Computed values

Crystal  Space group  Case  Functional  Remark  Result
NiSn  P63/mmc  (11-20) surface, 13.7 Å film  r2SCAN+rVV10  -  DOS within ~0.2 eV of EF 0.530 states/eV per atom
monoclinic USb₂O₆  C2/m  -  r2SCAN+rVV10  -  one-dimensional rms displacement of U atoms at 0 K 0.029 Å; one-dimensional rms displacement of Sb atoms at 0 K 0.034 Å; one-dimensional rms displacement of O atoms at 0 K 0.062 Å
SrPd  Cmcm  holes  r2SCAN + SOC  The undoped crystal's own electrons and holes change the coefficient by 10 μV/K or more up to 10²¹ per cm³ at 300 K, up to 10²¹ at 600 K and up to 10²¹ at 900 K, and the second set's often at heavier doping and lower temperature too. Those values, of which some even have their sign reversed, hang on the overlap, and on giving electrons and holes the same relaxation time  thermoelectric power (TEP) at 300 K with doping of 1e+18 per cubic centimetre -2 μV K⁻¹; thermoelectric power (TEP) at 300 K with doping of 1e+19 per cubic centimetre -2 μV K⁻¹; thermoelectric power (TEP) at 300 K with doping of 1e+20 per cubic centimetre 6 μV K⁻¹; thermoelectric power (TEP) at 300 K with doping of 1e+21 per cubic centimetre 33 μV K⁻¹
hexagonal Al₂O₃(CO₂)  P6₃/mmc  -  r2SCAN+rVV10  -  mass density 2.69 g/cc; signed distance to the hull of all other phases (positive above) 245 meV/atom; cohesive energy Ec 6.06 eV atom⁻¹
hexagonal Zr₃NiRhPdAl₃(112̄0)  P6̄  top layer Al, then Zr  DFT-r2SCAN  -  E_vac − EF 3.8 eV
tetragonal Mn₃Co₄Ge  I4/mmm  -  DFT-r2SCAN  -  net magnetization 1.6 μB per atom
orthorhombic Ti₃Ga  Pmmn  -  DFT-PBEsol  -  DOS within ~0.2 eV of EF 0.906 states/eV per atom
hexagonal Ca₂CuZn₂P₃  P6₃/mmc  antisite zinc on the copper sublattice (Zn_Cu)  r2SCAN with HSE06 band edges  -  E(+/0) - E_VBM 0.76 eV; E_CBM - E(+/0) 0.12 eV
hexagonal Ti₄ZnInO₂  P6̄m2  +2.4% biaxial strain in the (10-10) plane  DFT-r2SCAN  -  c-axis length 14.11 Å; mass density 5.992 g/cc; mean nearest-neighbor separation 2.301 Å; minimum first-shell coordination distance d_min of Zn 2.815 Å; distance from zinc to the furthest atom in its first coordination sphere 3.089 Å; out-of-plane strain ε⊥ for the (101̄0) orientation -1.714 %
orthorhombic HfCoZn₂  Pmmn  -  DFT-r2SCAN  metallic, and in good metals electrons carry most of the heat  Pugh's ratio B/G 3.09; longitudinal speed of sound 4.19 km/s; transverse sound velocity 1.99 km/s; average speed of sound 2.24 km/s; Debye temperature θD 273 K; minimum lattice contribution to the thermal conductivity 0.76 W/m-K
orthorhombic LaMgAuZn₂  Imm2  -  DFT-r2SCAN  -  average atomic basin volume of lanthanum from Bader analysis 23.4 Å^3; average atomic basin volume of magnesium from Bader analysis 7.1 Å^3; average atomic basin volume of gold from Bader analysis 31.1 Å^3; average atomic basin volume of zinc from Bader analysis 22.6 Å^3
rhombohedral Ca₃Au₄Bi  R3̄m  -  DFT-r2SCAN  -  calcium 3d density of states at the Fermi energy per eV per calcium atom 0.31; gold 5d density of states at the Fermi energy per eV per gold atom 0.053; bismuth 6s density of states at the Fermi energy per eV per bismuth atom 0.038; bismuth 6p density of states at the Fermi energy per eV per bismuth atom 0.81
triclinic HfZrO₄(001)/Ta(100) stack  -  -  r2SCAN+rVV10  an idealized interface; this method failed its lab check  reciprocal of the frozen-ion interface capacitance per unit area -2.7 m²/F; EOT increase with ions held fixed -0.9 Å
monoclinic indium niobate  P2/c  -  PBE0  -  elastic stiffness coefficient c33 306 GPa; elastic stiffness coefficient c44 73.3 GPa; elastic stiffness coefficient c66 57.3 GPa
tetragonal Ba₂PtSbN  P4/mmm  -  DFT-HSE06  -  computed band gap including spin-orbit coupling 0.00 eV
trigonal SrMnPtO₆  P312  at 600 K  DFT-r2SCAN  -  v_median of heat carriers along the axis of largest κ 2.0 km/s; median phonon lifetime (heat-carrying modes, κ_max direction) 4.1 ps
tetragonal Ga₂GeSe(110)  I4̄2d  8.1 Å film  PET-OMAD-S (machine-learned potential)  -  surface energy σ 0.6 J/m²
monoclinic Ca₂InBiAs  P2₁/m  -  r2SCAN+rVV10  -  ε1 at 633 nm 2.2; dielectric loss factor ε″ at 633 nm wavelength 7.9
Sc3GaO6  R-3  F on O's site, site 18f at 0.03 0.21 0.4, in the growth that favours it most  r2SCAN with HSE06 band edges  -  formation energy ΔEf with the Fermi level at the center of the bandgap 0.16 eV
rhombohedral potassium bismuthate  R3̄c  -  DFT-r2SCAN  -  modulus of elasticity in shear 26 GPa; Young modulus 69 GPa
Ag(111)/CaF₂(111) interface  -  -  r2SCAN+rVV10  this method failed a lab check: a work of adhesion's change between two substrates  work of interfacial separation per unit area 0.40 J/m²; adhesion energy Wad (capped at twice the metal's surface energy) 0.40 J/m²; contact angle 132 deg
rhombohedral Na₃CrPu₃S₈  R3̄m  -  DFT-r2SCAN  -  abs(m_spin) on Cr (SOC) 2.88 μ_B; abs(m_spin) on Pu (SOC) 4.33 μ_B; total spin moment (SOC included) 16.56 μB per formula unit
CdPH  Ama2  -  DFT-HSE06  -  computed direct gap Eg^dir 1.44 eV; computed band gap including spin-orbit coupling 0.79 eV
PaPtAl  F-43m  (100) surface  DFT-r2SCAN  -  E_vac − EF 3.8 eV